r2SCAN+rVV10 predicts that melt-quenched amorphous 57Ta$_{2}$O$_{5}$·43Bi$_{2}$O$_{3}$ (remark: a learned potential made the glass) has a harmonic lattice specific heat C$_{V}$ at 500 K of 0.304 J g⁻¹ K⁻¹ and a harmonic lattice specific heat C$_{V}$ at 600 K of 0.313 J g⁻¹ K⁻¹. r2SCAN+rVV10 gives melt-quenched amorphous 38.3CaO-18.5Al$_{2}$O$_{3}$-36.8SiO$_{2}$-6.5MgO (mol%) (remark: a learned potential made the glass) a harmonic lattice specific heat C$_{V}$ at 100 K of 0.281 J g⁻¹ K⁻¹, a harmonic lattice specific heat C$_{V}$ at 150 K of 0.442 J g⁻¹ K⁻¹, a harmonic lattice specific heat C$_{V}$ at 200 K of 0.570 J g⁻¹ K⁻¹, a harmonic lattice specific heat C$_{V}$ at 250 K of 0.672 J g⁻¹ K⁻¹, a harmonic lattice specific heat C$_{V}$ at 300 K of 0.752 J g⁻¹ K⁻¹ and a harmonic lattice specific heat C$_{V}$ at 400 K of 0.867 J g⁻¹ K⁻¹. r2SCAN predicts that amorphous Co53Fe27Hf14Si6 (remark: a learned potential made the glass) has a harmonic lattice specific heat C$_{V}$ at 500 K of 0.331 J g⁻¹ K⁻¹ and a harmonic lattice specific heat C$_{V}$ at 600 K of 0.334 J g⁻¹ K⁻¹. r2SCAN+rVV10 gives amorphous Si₀.₆La₀.₂₄B₀.₁₆O₀.₈₁N₀.₆₆ (remark: a learned potential made the glass) a harmonic lattice specific heat C$_{V}$ at 100 K of 0.189 J g⁻¹ K⁻¹, a harmonic lattice specific heat C$_{V}$ at 150 K of 0.290 J g⁻¹ K⁻¹, a harmonic lattice specific heat C$_{V}$ at 200 K of 0.376 J g⁻¹ K⁻¹, a harmonic lattice specific heat C$_{V}$ at 250 K of 0.449 J g⁻¹ K⁻¹, a harmonic lattice specific heat C$_{V}$ at 300 K of 0.510 J g⁻¹ K⁻¹ and a harmonic lattice specific heat C$_{V}$ at 400 K of 0.601 J g⁻¹ K⁻¹. r2SCAN+rVV10 predicts that melt-quenched amorphous B$_{50}$N$_{50}$ (2.735 g/cc) (remark: a learned potential made the glass) has a harmonic lattice specific heat C$_{V}$ at 500 K of 1.32 J g⁻¹ K⁻¹ and a harmonic lattice specific heat C$_{V}$ at 600 K of 1.47 J g⁻¹ K⁻¹. r2SCAN+rVV10 predicts that melt-quenched amorphous 55.9ZnO·24.2In$_{2}$O$_{3}$·19.9WO$_{3}$ (remark: a learned potential made the glass) has a harmonic lattice specific heat C$_{V}$ at 100 K of 0.183 J g⁻¹ K⁻¹, a harmonic lattice specific heat C$_{V}$ at 150 K of 0.258 J g⁻¹ K⁻¹, a harmonic lattice specific heat C$_{V}$ at 200 K of 0.314 J g⁻¹ K⁻¹, a harmonic lattice specific heat C$_{V}$ at 250 K of 0.354 J g⁻¹ K⁻¹, a harmonic lattice specific heat C$_{V}$ at 300 K of 0.384 J g⁻¹ K⁻¹ and a harmonic lattice specific heat C$_{V}$ at 400 K of 0.422 J g⁻¹ K⁻¹. r2SCAN+rVV10 gives melt-quenched amorphous Sb$_{60}$S$_{40}$ (remark: a learned potential made the glass) a harmonic lattice specific heat C$_{V}$ at 500 K of 0.285 J g⁻¹ K⁻¹ and a harmonic lattice specific heat C$_{V}$ at 600 K of 0.286 J g⁻¹ K⁻¹. r2SCAN+rVV10 predicts that melt-quenched amorphous 54HfO$_{2}$·46SrO (remark: a learned potential made the glass) has a harmonic lattice specific heat C$_{V}$ at 500 K of 0.359 J g⁻¹ K⁻¹ and a harmonic lattice specific heat C$_{V}$ at 600 K of 0.369 J g⁻¹ K⁻¹. r2SCAN+rVV10 gives amorphous Hf87Ta13 oxide (remark: a learned potential made the glass) a harmonic lattice specific heat C$_{V}$ at 100 K of 0.116 J g⁻¹ K⁻¹, a harmonic lattice specific heat C$_{V}$ at 150 K of 0.171 J g⁻¹ K⁻¹, a harmonic lattice specific heat C$_{V}$ at 200 K of 0.215 J g⁻¹ K⁻¹, a harmonic lattice specific heat C$_{V}$ at 250 K of 0.248 J g⁻¹ K⁻¹, a harmonic lattice specific heat C$_{V}$ at 300 K of 0.272 J g⁻¹ K⁻¹ and a harmonic lattice specific heat C$_{V}$ at 400 K of 0.303 J g⁻¹ K⁻¹. r2SCAN+rVV10 predicts that melt-quenched amorphous 50.3ZnO·25.1SnO$_{2}$·9.3In$_{2}$O$_{3}$·15.3WO$_{3}$ (remark: a learned potential made the glass) has a harmonic lattice specific heat C$_{V}$ at 100 K of 0.182 J g⁻¹ K⁻¹, a harmonic lattice specific heat C$_{V}$ at 150 K of 0.259 J g⁻¹ K⁻¹, a harmonic lattice specific heat C$_{V}$ at 200 K of 0.317 J g⁻¹ K⁻¹, a harmonic lattice specific heat C$_{V}$ at 250 K of 0.359 J g⁻¹ K⁻¹, a harmonic lattice specific heat C$_{V}$ at 300 K of 0.391 J g⁻¹ K⁻¹ and a harmonic lattice specific heat C$_{V}$ at 400 K of 0.431 J g⁻¹ K⁻¹. r2SCAN+rVV10 predicts that amorphous Si79K21 oxide (remark: a learned potential made the glass) has a harmonic lattice specific heat C$_{V}$ at 100 K of 0.302 J g⁻¹ K⁻¹, a harmonic lattice specific heat C$_{V}$ at 150 K of 0.442 J g⁻¹ K⁻¹, a harmonic lattice specific heat C$_{V}$ at 200 K of 0.557 J g⁻¹ K⁻¹, a harmonic lattice specific heat C$_{V}$ at 250 K of 0.652 J g⁻¹ K⁻¹, a harmonic lattice specific heat C$_{V}$ at 300 K of 0.732 J g⁻¹ K⁻¹ and a harmonic lattice specific heat C$_{V}$ at 400 K of 0.853 J g⁻¹ K⁻¹. r2SCAN+rVV10 predicts that melt-quenched amorphous 58.1CaO-27.1Al$_{2}$O$_{3}$-7.9SiO$_{2}$-6.9MgO (mol%) (remark: a learned potential made the glass) has a harmonic lattice specific heat C$_{V}$ at 500 K of 0.922 J g⁻¹ K⁻¹ and a harmonic lattice specific heat C$_{V}$ at 600 K of 0.960 J g⁻¹ K⁻¹. r2SCAN+rVV10 gives melt-quenched amorphous Ge$_{50}$Sb$_{20}$Te$_{30}$ (remark: a learned potential made the glass) a harmonic lattice specific heat C$_{V}$ at 500 K of 0.248 J g⁻¹ K⁻¹ and a harmonic lattice specific heat C$_{V}$ at 600 K of 0.250 J g⁻¹ K⁻¹. r2SCAN gives a-Fe$_{62}$Mo$_{7}$Si$_{10}$B$_{21}$ (remark: a learned potential made the glass) a harmonic lattice specific heat C$_{V}$ at 100 K of 0.226 J g⁻¹ K⁻¹, a harmonic lattice specific heat C$_{V}$ at 150 K of 0.324 J g⁻¹ K⁻¹, a harmonic lattice specific heat C$_{V}$ at 200 K of 0.386 J g⁻¹ K⁻¹, a harmonic lattice specific heat C$_{V}$ at 250 K of 0.426 J g⁻¹ K⁻¹, a harmonic lattice specific heat C$_{V}$ at 300 K of 0.453 J g⁻¹ K⁻¹ and a harmonic lattice specific heat C$_{V}$ at 400 K of 0.484 J g⁻¹ K⁻¹. r2SCAN predicts that a-Fe$_{67}$B$_{33}$ (remark: a learned potential made the glass) has a harmonic lattice specific heat C$_{V}$ at 100 K of 0.224 J g⁻¹ K⁻¹, a harmonic lattice specific heat C$_{V}$ at 150 K of 0.336 J g⁻¹ K⁻¹, a harmonic lattice specific heat C$_{V}$ at 200 K of 0.410 J g⁻¹ K⁻¹, a harmonic lattice specific heat C$_{V}$ at 250 K of 0.461 J g⁻¹ K⁻¹, a harmonic lattice specific heat C$_{V}$ at 300 K of 0.495 J g⁻¹ K⁻¹ and a harmonic lattice specific heat C$_{V}$ at 400 K of 0.538 J g⁻¹ K⁻¹. r2SCAN+rVV10 predicts that melt-quenched amorphous As$_{18}$P$_{9}$Te$_{21}$Se$_{52}$ (remark: a learned potential made the glass) has a harmonic lattice specific heat C$_{V}$ at 500 K of 0.291 J g⁻¹ K⁻¹ and a harmonic lattice specific heat C$_{V}$ at 600 K of 0.292 J g⁻¹ K⁻¹. r2SCAN+rVV10 gives melt-quenched amorphous P$_{13}$Se$_{87}$ (remark: a learned potential made the glass) a harmonic lattice specific heat C$_{V}$ at 500 K of 0.335 J g⁻¹ K⁻¹ and a harmonic lattice specific heat C$_{V}$ at 600 K of 0.337 J g⁻¹ K⁻¹. r2SCAN+rVV10 predicts that melt-quenched amorphous 76.1SnO$_{2}$·13.6In$_{2}$O$_{3}$·10.2ZnO (remark: a learned potential made the glass) has a harmonic lattice specific heat C$_{V}$ at 500 K of 0.441 J g⁻¹ K⁻¹ and a harmonic lattice specific heat C$_{V}$ at 600 K of 0.455 J g⁻¹ K⁻¹. r2SCAN+rVV10 gives melt-quenched amorphous 67.9SiO$_{2}$·16.7Al$_{2}$O$_{3}$·6.8B$_{2}$O$_{3}$·8.6TiO$_{2}$ (remark: a learned potential made the glass; the cells have voids) a harmonic lattice specific heat C$_{V}$ at 500 K of 0.985 J g⁻¹ K⁻¹ and a harmonic lattice specific heat C$_{V}$ at 600 K of 1.05 J g⁻¹ K⁻¹. r2SCAN+rVV10 gives amorphous Y70Al11Zr10Hf9 oxynitride with 12% N (remark: a learned potential made the glass) a harmonic lattice specific heat C$_{V}$ at 100 K of 0.180 J g⁻¹ K⁻¹, a harmonic lattice specific heat C$_{V}$ at 150 K of 0.273 J g⁻¹ K⁻¹, a harmonic lattice specific heat C$_{V}$ at 200 K of 0.343 J g⁻¹ K⁻¹, a harmonic lattice specific heat C$_{V}$ at 250 K of 0.393 J g⁻¹ K⁻¹, a harmonic lattice specific heat C$_{V}$ at 300 K of 0.428 J g⁻¹ K⁻¹ and a harmonic lattice specific heat C$_{V}$ at 400 K of 0.472 J g⁻¹ K⁻¹. r2SCAN+rVV10 predicts that melt-quenched amorphous 57SiO$_{2}$·43CaO (remark: a learned potential made the glass) has a harmonic lattice specific heat C$_{V}$ at 500 K of 0.911 J g⁻¹ K⁻¹ and a harmonic lattice specific heat C$_{V}$ at 600 K of 0.958 J g⁻¹ K⁻¹. r2SCAN+rVV10 gives melt-quenched amorphous Sb$_{47}$Te$_{53}$ (remark: a learned potential made the glass) a harmonic lattice specific heat C$_{V}$ at 500 K of 0.198 J g⁻¹ K⁻¹ and a harmonic lattice specific heat C$_{V}$ at 600 K of 0.199 J g⁻¹ K⁻¹. r2SCAN+rVV10 gives melt-quenched amorphous Ge$_{34}$Sb$_{12}$Te$_{54}$ (remark: a learned potential made the glass) a harmonic lattice specific heat C$_{V}$ at 500 K of 0.228 J g⁻¹ K⁻¹ and a harmonic lattice specific heat C$_{V}$ at 600 K of 0.229 J g⁻¹ K⁻¹. r2SCAN+rVV10 gives an amorphous solid of 80.0% TeO2, 15.0% Li2O, 5.0% Nb2O5 by moles (remark: a learned potential made the glass) a harmonic lattice specific heat C$_{V}$ at 100 K of 0.199 J g⁻¹ K⁻¹, a harmonic lattice specific heat C$_{V}$ at 150 K of 0.282 J g⁻¹ K⁻¹, a harmonic lattice specific heat C$_{V}$ at 200 K of 0.344 J g⁻¹ K⁻¹, a harmonic lattice specific heat C$_{V}$ at 250 K of 0.390 J g⁻¹ K⁻¹, a harmonic lattice specific heat C$_{V}$ at 300 K of 0.424 J g⁻¹ K⁻¹ and a harmonic lattice specific heat C$_{V}$ at 400 K of 0.468 J g⁻¹ K⁻¹. r2SCAN gives a-Cu$_{44}$Zr$_{29}$Ni$_{16}$B$_{11}$ (remark: a learned potential made the glass) a harmonic lattice specific heat C$_{V}$ at 100 K of 0.226 J g⁻¹ K⁻¹, a harmonic lattice specific heat C$_{V}$ at 150 K of 0.288 J g⁻¹ K⁻¹, a harmonic lattice specific heat C$_{V}$ at 200 K of 0.320 J g⁻¹ K⁻¹, a harmonic lattice specific heat C$_{V}$ at 250 K of 0.339 J g⁻¹ K⁻¹, a harmonic lattice specific heat C$_{V}$ at 300 K of 0.351 J g⁻¹ K⁻¹ and a harmonic lattice specific heat C$_{V}$ at 400 K of 0.364 J g⁻¹ K⁻¹. r2SCAN gives amorphous Co77Ta14P9 (remark: a learned potential made the glass; some cells are partly ordered) a harmonic lattice specific heat C$_{V}$ at 100 K of 0.188 J g⁻¹ K⁻¹, a harmonic lattice specific heat C$_{V}$ at 150 K of 0.250 J g⁻¹ K⁻¹, a harmonic lattice specific heat C$_{V}$ at 200 K of 0.282 J g⁻¹ K⁻¹, a harmonic lattice specific heat C$_{V}$ at 250 K of 0.301 J g⁻¹ K⁻¹, a harmonic lattice specific heat C$_{V}$ at 300 K of 0.311 J g⁻¹ K⁻¹ and a harmonic lattice specific heat C$_{V}$ at 400 K of 0.323 J g⁻¹ K⁻¹. r2SCAN predicts that a-Fe$_{39}$Co$_{21}$Y$_{15}$B$_{25}$ (remark: a learned potential made the glass) has a harmonic lattice specific heat C$_{V}$ at 100 K of 0.231 J g⁻¹ K⁻¹, a harmonic lattice specific heat C$_{V}$ at 150 K of 0.314 J g⁻¹ K⁻¹, a harmonic lattice specific heat C$_{V}$ at 200 K of 0.366 J g⁻¹ K⁻¹, a harmonic lattice specific heat C$_{V}$ at 250 K of 0.399 J g⁻¹ K⁻¹, a harmonic lattice specific heat C$_{V}$ at 300 K of 0.421 J g⁻¹ K⁻¹ and a harmonic lattice specific heat C$_{V}$ at 400 K of 0.448 J g⁻¹ K⁻¹. r2SCAN+rVV10 predicts that melt-quenched amorphous 73.2SiO$_{2}$·23.7ZrO$_{2}$·3.1P$_{2}$O$_{5}$ (remark: a learned potential made the glass; the cells have voids) has a harmonic lattice specific heat C$_{V}$ at 100 K of 0.238 J g⁻¹ K⁻¹, a harmonic lattice specific heat C$_{V}$ at 150 K of 0.366 J g⁻¹ K⁻¹, a harmonic lattice specific heat C$_{V}$ at 200 K of 0.471 J g⁻¹ K⁻¹, a harmonic lattice specific heat C$_{V}$ at 250 K of 0.557 J g⁻¹ K⁻¹, a harmonic lattice specific heat C$_{V}$ at 300 K of 0.628 J g⁻¹ K⁻¹ and a harmonic lattice specific heat C$_{V}$ at 400 K of 0.735 J g⁻¹ K⁻¹. r2SCAN gives a-Zr$_{72}$Fe$_{28}$ (remark: a learned potential made the glass) a harmonic lattice specific heat C$_{V}$ at 100 K of 0.221 J g⁻¹ K⁻¹, a harmonic lattice specific heat C$_{V}$ at 150 K of 0.262 J g⁻¹ K⁻¹, a harmonic lattice specific heat C$_{V}$ at 200 K of 0.280 J g⁻¹ K⁻¹, a harmonic lattice specific heat C$_{V}$ at 250 K of 0.289 J g⁻¹ K⁻¹, a harmonic lattice specific heat C$_{V}$ at 300 K of 0.294 J g⁻¹ K⁻¹ and a harmonic lattice specific heat C$_{V}$ at 400 K of 0.300 J g⁻¹ K⁻¹. r2SCAN+rVV10 predicts that melt-quenched amorphous 50TiO$_{2}$·36.4HfO$_{2}$·13.6Y$_{2}$O$_{3}$ (remark: a learned potential made the glass) has a harmonic lattice specific heat C$_{V}$ at 500 K of 0.492 J g⁻¹ K⁻¹ and a harmonic lattice specific heat C$_{V}$ at 600 K of 0.509 J g⁻¹ K⁻¹. r2SCAN+rVV10 predicts that amorphous HfO₂-ZrO₂ (36 mol% ZrO₂, balance HfO₂) (remark: a learned potential made the glass) has a harmonic lattice specific heat C$_{V}$ at 100 K of 0.130 J g⁻¹ K⁻¹, a harmonic lattice specific heat C$_{V}$ at 150 K of 0.197 J g⁻¹ K⁻¹, a harmonic lattice specific heat C$_{V}$ at 200 K of 0.250 J g⁻¹ K⁻¹, a harmonic lattice specific heat C$_{V}$ at 250 K of 0.289 J g⁻¹ K⁻¹, a harmonic lattice specific heat C$_{V}$ at 300 K of 0.317 J g⁻¹ K⁻¹ and a harmonic lattice specific heat C$_{V}$ at 400 K of 0.353 J g⁻¹ K⁻¹. r2SCAN+rVV10 gives melt-quenched amorphous 33.3In$_{2}$O$_{3}$·66.7ZnO (remark: a learned potential made the glass) a harmonic lattice specific heat C$_{V}$ at 500 K of 0.468 J g⁻¹ K⁻¹ and a harmonic lattice specific heat C$_{V}$ at 600 K of 0.480 J g⁻¹ K⁻¹.